Computed values

WMo3 (Fm-3m) | PBEsol+DMFT | electronic specific heat coefficient C_el/T: 5.716 mJ/(mol K²)
paramontroseite VO₂ | PBEsol+DMFT | electronic specific heat coefficient C_el/T: 27.723 mJ/(mol K²)